First-principles data

According to r2SCAN, P2 Pt3 [C2/c, monoclinic] has a density of states at the Fermi level of 0.25 per eV per atom.
According to r2SCAN+rVV10 with HSE06 band edges, an orthorhombic V3B4(001) contact to orthorhombic GdScO3(001) (remark: this method failed a lab check: a barrier's change between two metals on one substrate; 4f levels left out) has an n-SBH of 2.53 eV and a p-SBH of 3.75 eV.
At the r2SCAN level, S3 Se1 Te4 Zn8 [P3m1, trigonal] (remark: without LO-TO splitting) shows a highest phonon wavenumber at q = 0 (without LO–TO splitting) of 326 cm-1.
According to r2SCAN, Zr2ON2 [P1] has an E_hull of 0.0 meV atom⁻¹, a cohesive energy of 7.16 eV/atom and a crystal density of 5.76 g/cm³.
According to HSE06, carbon incorporated on the oxygen sublattice in Mo1 O12 Y6 [R-3, rhombohedral] (frac. coords [0.03, 0.22, 0.4], Wyckoff symbol 18f) has a zero-phonon transition energy for hole capture by the q = +3 defect of 2.66 eV, a relaxation energy E_rel (hole capture, initial charge +3) of 0.93 eV, a mean phonon energy of the q → q + 1 hole-capture transition with q = +3 of 74 meV, a S (Huang–Rhys, lower bound) for h⁺ capture at q = +3 of 12.6, a classical hole capture barrier from the configuration coordinate diagram (initial charge +3) of 0.80 eV and a luminescence peak if a centre of charge +3 captures a hole radiatively of 1.72 eV.
At the r2SCAN level, Ir1 Ni1 Ru1 Ta1 [Pmmm, orthorhombic] shows a volume per atom of 13.8 Å^3/atom.
According to r2SCAN+U, the (100) facet of B4 Mn1 O7 [Cmcm, orthorhombic] (terminated by O over B, from the bulk band edges) has a VBM depth below vacuum of 9.21 eV.
At the r2SCAN+SOC level, B3 Cr1 Mo1 [Cmcm, orthorhombic] shows a MAE density of 0.13 MJ/m³ and a magnetic anisotropy energy (MAE) of 0.035 meV per magnetic atom.
According to r2SCAN, Ge1 Na2 S3 [P2_1/c, monoclinic] has a formation energy from the elements of -1.00 eV/atom.
At the r2SCAN level, the (10-17) facet of As1 Ba3 Cd1 K1 S3 [R3m, rhombohedral] shows a surface energy γ of 0.42 J m⁻².
At the r2SCAN level, Sr2Ca6IrAu [Fm-3m] shows a computed band gap Eg of 0.00 eV.
At the r2SCAN level, Al1 Hf2 Zn3 [P6_3/mmc, hexagonal] shows a R(450 nm) of 46 %, a R(550 nm) of 50 %, a R(633 nm) of 52 % and a R(650 nm) of 52 %.
At the r2SCAN level, Cu2 Ni1 Zn5 [I4/mmm, tetragonal] (remark: metallic, and in good metals electrons carry most of the heat) shows a bulk/shear modulus ratio of 3.24, a longitudinal acoustic velocity of 4.72 km/s, a transverse wave speed cT of 2.21 km/s, an average sound speed v_avg of 2.48 km/s, a T_Debye of 319 K and a minimum phonon thermal conductivity of 0.94 W/mK.
At the LDA level, C7H6BrN3O4S2 [P1, triclinic] (remark: doubtful) shows a mh* (harmonic average over directions) of 4.992 m_e.
At the r2SCAN level, Ru substituting for Ta in TaVO5 [Pnma] (1 in 4) shows an energy of substitution of 7.91 eV.
According to r2SCAN+rVV10 with HSE06 band edges, a tellurium vacancy defect in Mo1 Te2 [P-6m2, hexagonal] (on the 2g position, fractional coordinates 0, 0, 0.4) has an emission FWHM at 300 K for hole capture in charge state -1 of 0.17 eV.
According to r2SCAN, W3Rh3Pt2 [Pmmm] has a density of states at the Fermi level of 0.58 per eV per atom.
At the r2SCAN+U level, Cr1 O9 P3 [P-6c2, hexagonal] shows an electric field gradient (EFG) Vzz at chromium nuclei of 0.083 ×10²¹ V/m², an EFG asymmetry (Cr) of 0.03, a size of the Cr NMR quadrupolar coupling CQ of 0.301 MHz, a frequency of the uppermost Cr NQR line of 0.150 MHz, an electric field gradient (EFG) Vzz at phosphorus nuclei of 6.76 ×10²¹ V/m² and an EFG asymmetry (P) of 0.91.
At the r2SCAN+D3(BJ) level, Sn4PtS8Se2 [Cm] shows a computed direct gap Eg,dir of 1.502 eV.
According to r2SCAN, SrCo3O6 [C2/m] has a crystal density of 5.07 g/cm³, a decomposition energy ΔEd (compound minus competing phases) of -29 meV atom⁻¹, a cohesive energy of 5.01 eV/atom and a density of states at the Fermi level of 0.23 per eV per atom.
At the PET-OMat-S (machine-learned potential) level, Ag3 Nb1 Se2 Te2 [Fmm2, orthorhombic] shows a formation energy from the elements of -0.16 eV/atom.
According to rVV10, ZrPt2S2Te4 [P3m1] (+1.5% biaxial strain in the (0001) plane) (remark: without LO-TO splitting) has a highest phonon wavenumber at q = 0 (without LO–TO splitting) of 268 cm-1.
According to r2SCAN, Ir1 Ti2 V1 [P4/mmm, tetragonal] has a N(EF) including spin-orbit coupling of 0.69 per eV per atom and a spin-orbit-corrected cohesive energy E_coh of 5.66 eV/atom.
At the HSE06 level, Cu5 Pt3 [I-4m2, tetragonal] shows a N(E) within ~0.2 eV of EF of 0.286 states/eV per atom.
According to r2SCAN, BiMgMnO6 [P-1] has an abs(m_spin) on Mn (SOC) of 2.36 Bohr magnetons and a net spin moment with SOC of 1.00 μB per formula unit.
At the HSE06 level, hydrogen at an interstitial site in As2 La1 [P2_1/c, monoclinic] shows a donor level (0/1+) above Ev of 0.39 eV and a donor level (0/1+) below Ec of 0.01 eV.
At the r2SCAN level, Zr8CN2 [C2/m] shows an absorptive part of the interband relative permittivity at 3 eV of 12 and an absorptive part of the interband relative permittivity at 5 eV of 8.1.
At the r2SCAN level, Mo1 Rh2 Ti3 [P4/mmm, tetragonal] shows an ωp of 3.70 eV, an rms Fermi velocity ⟨v_F²⟩^(1/2) of 3.57 ×10⁵ m/s, a ρ0λ product of 13.9 ×10⁻¹⁶ Ω m², a minimum plasma frequency of 3.09 eV, a largest principal value of ωp of 3.97 eV and an electrical resistivity times electron mean free path (ρ·λ) for transport along the best axis of 11.9 ×10⁻¹⁶ Ω m².
At the AM05 level, C3 Lu2 N6 [R32, rhombohedral] shows a computed direct gap Eg,dir of 3.523 eV.
At the r2SCAN level, Sc2RhAl3 [R-3m] shows a Sc 3d electron count per atom (filled states) of 1.8, a barycentre of the filled part of the Sc 3d band referenced to the Fermi energy of -1.69 eV, a Rh 4d electron count per atom (filled states) of 8.5, a barycentre of the filled part of the Rh 4d band referenced to the Fermi energy of -2.81 eV, an Al 3p electron count per atom (filled states) of 2.5 and a barycentre of the filled part of the Al 3p band referenced to the Fermi energy of -3.20 eV.
According to r2SCAN+rVV10, orthorhombic TiSi(001) deposited on TiO2(110) [P4_2/mnm] has a d_min (film–substrate) of 1.87 Å and an interface dipole of -1.12 eV.
According to r2SCAN, Al2 Ga1 N3 [Cm, monoclinic] (remark: signs depend on the cell's orientation) has a piezoelectric modulus d11 of 1.7 pC/N, a piezoelectric modulus d12 of -1.5 pC/N, a piezoelectric modulus d13 of 0.1 pC/N, a piezoelectric modulus d15 of -4.8 pC/N, a piezoelectric modulus d24 of 1.6 pC/N and a piezoelectric modulus d26 of -2.4 pC/N.